Computed values

Ruddlesden-Popper SnSr₂O₄ in I4/mmm, Sb-for-Sn substitution by r2SCAN with HSE06 band edges → number of unpaired electrons in the +1 charge state 0.00, number of unpaired electrons in the 0 charge state 1, number of unpaired electrons in the -1 charge state 0.00